Crystal	Symmetry	Case	Theory	Result
NaCu5O2(SeO3)2Cl3	Pnma	-	r²SCAN+U	E_above_hull 10 meV per atom; crystallographic density Dx 4.05 g/cc
2D heterostructure WTe2/WSi2N4	-	-	HSE06 with r²SCAN's spin-orbit shift	theoretical band gap Eg of WSi2N4 2.730 eV; theoretical band gap Eg of WTe2 1.139 eV
Sr2Bi2O2Te3	C2/m	-	GW (G0W0@r²SCAN)	theoretical direct gap Eg^dir 1.90 eV; QP renormalization factor Z_VBM 0.76; quasiparticle weight at the conduction band minimum 0.78; theoretical fundamental gap including spin–orbit effects 1.14 eV; theoretical min. direct gap (incl. SOC) 1.14 eV
Sc3B2CHF	P3m1	-	r2SCAN	volume per atom 11.0 Å³ per atom
MoAgNi2	I-4m2	on the lattice of MoRuNi2	r²SCAN+rVV10	net magnetization 0.00 μ_B/atom
ScNiRhZn	F-43m	-	r2SCAN	average net Bader charge per Sc atom 1.55 e; average net Bader charge per Ni atom -0.54 e; average net Bader charge per Rh atom -1.11 e; average net Bader charge per Zn atom 0.10 e
ScPdGe	P-62m	neutral Ge vacancy, site 1a at 0 0 0, Ge-rich	r2SCAN	E_f 1.60 eV
spinel Er2MgSe4	-	-	r²SCAN+rVV10 shifted to the HSE06 gap	α_direct at λ = 589 nm 0.00 per μm; ideal solar cell efficiency for a 0.5 μm thick absorber with direct absorption only 4.2 %
ordered AgGaTe0.5S1.5	C2	-	GW (G0W0@r²SCAN)	theoretical band gap Eg 2.00 eV
Hf3Ru4Sb	R-3m	-	r2SCAN	EFG tensor eigenvalue Vzz for Sb -0.86 ×10²¹ V/m²; EFG asymmetry parameter η at the Sb site 0.00; magnitude of e²qQ/h at the Sb site 11.3 MHz; Sb NQR frequency ν_NQR (highest line) 3.39 MHz
Sc4PdAl12	Im-3m	-	r2SCAN	mean Bader atomic volume of scandium 12.1 Å³; mean Bader atomic volume of palladium 32.3 Å³; mean Bader atomic volume of aluminum 17.8 Å³
Y4IrCl5	C2/m	-	r²SCAN+rVV10	resistivity × MFP, worst axis 187 ×10⁻¹⁶ Ω m²; current spin polarization -3 %